Computed values

compound  symmetry  case  theory  remark  result
AgCa<sub>2</sub>Ge<sub>2</sub>Si  Fmmm, orthorhombic  -  r2SCAN meta-GGA  -  stiffness coefficient c<sub>11</sub> 165 GPa; stiffness coefficient c<sub>12</sub> 20.0 GPa; stiffness coefficient c<sub>13</sub> 53.7 GPa; stiffness coefficient c<sub>22</sub> 82.9 GPa; stiffness coefficient c<sub>23</sub> 19.9 GPa; stiffness coefficient c<sub>33</sub> 165 GPa
ScLa<sub>3</sub>O<sub>6</sub>  R-3, rhombohedral  V<sub>Sc</sub><sup>0</sup> (site 2 of 2), 40-atom cell, from the pure elements  SOGGA  doubtful: it includes the strain energy of another functional's geometry  defect formation enthalpy ΔH<sub>f</sub> 12.82 eV
V2CGe  R3m  -  DFT (PBEsol)  -  Θ<sub>D</sub> (elastic) 609.9 K
Zn<sub>4</sub>Mg<sub>2</sub>S<sub>3</sub>Se<sub>3</sub>  Cm, monoclinic  S<sub>Se</sub><sup>0</sup> (next to 4 Zn), 48-atom cell, from the pure elements  r2SCAN meta-GGA  -  defect formation enthalpy ΔH<sub>f</sub> -0.24 eV
ScNiAs2  P4/nmm  -  r2SCAN meta-GGA  -  bare Drude plasma energy 4.27 eV; lowest of the three principal unscreened plasma energies 3.09 eV; lowest plasmon excitation energy 18.35 eV; −ε<sub>1</sub>/ε<sub>2</sub> at 633 nm 0.35; solar absorptance of an opaque sample 37 %; daylight transmittance of a 10 nm film 28 %
TaOBr<sub>3</sub>  P2<sub>1</sub>/m, monoclinic  -  r2SCAN meta-GGA  -  ion-clamped dielectric constant 3.32; lowest optical phonon frequency at Γ 15 cm^-1; max. Gamma-point phonon frequency (incl. LO/TO splitting) 749 cm^-1; mean wavenumber of the polar vibrational modes 56 cm^-1
NbAlSr<sub>4</sub>O<sub>8</sub>  P2<sub>1</sub>/c, monoclinic  -  HSE06 hybrid DFT  -  theoretical electronic band gap 4.61 eV
Ga2TeS  P-3m1  +4.5% shear strain between [1-100] and [0001]  r²SCAN+D3(BJ)  -  lowest zone-center optical phonon frequency (negative if imaginary) 14.89 cm^-1
amorphous Se-Ga-As-Sn (17 at.% Ga, 7 at.% As and 5 at.% Sn, balance Se)  -  -  r²SCAN+rVV10  a learned potential made the glass  gravimetric density 4.615 g/cm3; elastic modulus 22.161 GPa; mean coordination number 2.713; average nearest-neighbor bond length 2.447 Å; energy of formation ΔE<sub>f</sub> -0.277 eV/atom
perovskite RuPbO<sub>3</sub>  Pnma, orthorhombic  -  HSE06 hybrid DFT  -  theoretical electronic band gap 0.00 eV
CaMg3O4  Pmmm  -  r2SCAN meta-GGA  -  oxygen 2p occupation number per atom 5.5; occupied O 2p band center relative to the valence band maximum -1.64 eV
Lu<sub>2</sub>Ba<sub>3</sub>O<sub>5</sub>Se  P4/mmm, tetragonal  -  r2SCAN meta-GGA  -  effective mass of holes in the a–b plane 0.87 m_0
PuYRb<sub>2</sub>O<sub>4</sub>  P2/m, monoclinic  -  r2SCAN meta-GGA  -  modulus of the Pu atomic spin moment with SO coupling 4.21 Bohr magnetons
CrSnF4  C2/c  -  r²SCAN+U  -  n-type DOS effective mass 0.73 m_0; conduction band effective density of states N<sub>c</sub> at room temperature 1.5e+19 per cm³; energy distance to the next-lowest conduction band with the same spin orientation 0.10 eV; effective mass of a hole (m*<sub>h</sub>) 15 m_0; valence band DOS mass 11 m_0; 300 K effective density of valence-band states N<sub>V</sub> 8.6e+20 per cm³
SnY<sub>3</sub>Tl<sub>3</sub>S<sub>8</sub>  R-3m, rhombohedral  -  r²SCAN+rVV10  -  electron effective mass m* 0.44 m_0
BPSe<sub>4</sub>  I222, orthorhombic  -  HSE06 hybrid DFT  -  theoretical smallest direct gap 1.88 eV; theoretical band-gap energy (incl. SOC) 1.82 eV
Ba2SnTe3  P-1  P substituting for Te (5-fold site), 1 in 18  r²SCAN+rVV10  doubtful: it includes the strain energy of another functional's geometry  substitution energy E<sub>sub</sub> 2.07 eV
Tm2Fe2Si2C  C2/m  -  r2SCAN meta-GGA  -  normalized first moment of the occupied C 2p projected density of states about E<sub>F</sub> -3.92 eV
YF3  P63/m  electrons  r²SCAN+SOC  -  S at carrier concentration 1e+18 cm⁻³ and T = 600 K -691 μV K⁻¹; S at carrier concentration 1e+19 cm⁻³ and T = 600 K -493 μV K⁻¹; S at carrier concentration 1e+20 cm⁻³ and T = 600 K -300 μV K⁻¹; S at carrier concentration 1e+21 cm⁻³ and T = 600 K -149 μV K⁻¹
C12H14AgN3O3S  Pc  -  HSE06 hybrid DFT  -  theoretical smallest direct gap 2.79 eV; theoretical band-gap energy (incl. SOC) 2.78 eV
ordered Mg<sub>0.5</sub>Cd<sub>0.5</sub>Te  P4/mmm, tetragonal  -  r2SCAN meta-GGA  -  unit-cell edge length a 4.258 Å; c-axis lattice parameter 6.037 Å; volumetric mass density 5.946 g/cm3; average nearest-neighbor distance ⟨d<sub>NN</sub>⟩ 3.011 Å; mean bond length at the Te site for 6-fold coordination 3.013 Å
Au<sub>5</sub>Mo  P2/m, monoclinic  -  SevenNet-l3i5 (machine-learned potential)  -  isotropic shear modulus μ (Hill approximation) 15.63 GPa; Young's modulus E in the Hill approximation 45.20 GPa; Poisson's ratio from the Hill-averaged bulk and shear moduli 0.446; aggregate compressional wave velocity V<sub>P</sub> 3.106 km s⁻¹; polycrystalline shear wave velocity 0.970 km s⁻¹; Θ<sub>D</sub> (elastic) 125.5 K
GaZn<sub>2</sub>Pt<sub>3</sub>  Cmmm, orthorhombic  -  r2SCAN meta-GGA  -  E<sub>form</sub> -0.63 eV/atom
Sn4SSe2Te  R3m  -  HSE06 hybrid DFT  -  theoretical electronic band gap 0.32 eV